Simulation summary

Calculations on Cu3AsS4 (space group I-42m) with HSE06 with spin–orbit coupling yield a m_e* (lightest direction) of 0.42 m0, a largest principal electron effective mass of 0.65 m0, an electron density-of-states effective mass of 0.73 m0, an effective density of states in the conduction band at 300 K of 1.6e+19 cm^-3, a hole effective mass m_p* of 0.69 m0 and a m_h* in the lightest direction of 0.66 m0. Calculations on FeCuSr2O3S (space group #129) with HSE yield a m_e* (lightest direction) of 14 m0, an electron density-of-states effective mass of 13 m0, an effective density of states in the conduction band at 300 K of 1.2e+21 cm^-3, a hole effective mass m_p* of 1.3 m0, a m_h* in the lightest direction of 0.87 m0 and a m_dh* of 3.3 m0.